DFT results

When KNa3Zn2Ge2 (Pm) is calculated with DFT-r2SCAN, the real part of the dielectric constant at a wavelength of 633 nm is 17 and the imaginary part of the dielectric function at 633 nm is 16.
When LaNiZnSn2 (P4/nmm) is calculated with DFT-r2SCAN, the elastic modulus c11 is 137 GPa, the elastic modulus c12 is 43.7 GPa, the elastic modulus c13 is 67.2 GPa, the elastic modulus c33 is 118 GPa and the elastic modulus c66 is 40.5 GPa.